r2SCAN run on Ca3Pt2 (R-3, rhombohedral) finished: reflectivity at 450 nm = 41 %, reflectivity at 550 nm = 44 %, reflectivity at 633 nm = 51 %, reflectivity at 650 nm = 51 %
r2SCAN run on Au4InZn2 (R-3m, rhombohedral) finished: reflectivity at 450 nm = 77 %, reflectivity at 550 nm = 81 %, reflectivity at 633 nm = 85 %, reflectivity at 650 nm = 85 %
r2SCAN run on OZr2 (P-3m1, trigonal) finished: reflectivity at 450 nm = 48 %, reflectivity at 550 nm = 51 %, reflectivity at 633 nm = 54 %, reflectivity at 650 nm = 54 %
r2SCAN run on Ag6FSe2 (C2/m, monoclinic) finished: reflectivity at 450 nm = 37 %, reflectivity at 550 nm = 36 %, reflectivity at 633 nm = 37 %, reflectivity at 650 nm = 37 %
r2SCAN run on Co2RuInC (P4/mmm) finished: reflectivity at 450 nm = 41 %, reflectivity at 550 nm = 50 %, reflectivity at 633 nm = 54 %, reflectivity at 650 nm = 54 %